Calculated properties

a (010)-oriented Cd2BiAg3O6 surface (C2/m) (Cd-terminated, with AgO2 beneath) was studied in r2SCAN, where its isotropic part of the surface stress tensor (positive for tension) equals 0.4 N/m.

a (001)-oriented Zn4CdSe5 surface (I-4m2) (terminated by half a layer of Cd, with Se beneath) was studied in r2SCAN, where its isotropic part of the surface stress tensor (positive for tension) equals -0.1 N/m.